DFT results

Formula & Symmetry & Theory & Spin-orbit-induced spin splitting in the valence band [meV] & Linear-in-k valence-band spin-splitting parameter [eV Å] & Conduction-band spin splitting [meV] & Spin-splitting parameter α of the conduction band [eV Å] \\
\hline
LaO6Sr2Ta & C2/m, monoclinic & r2SCAN + SOC & 0.00 & 0.00 & 0.00 & 0.00 \\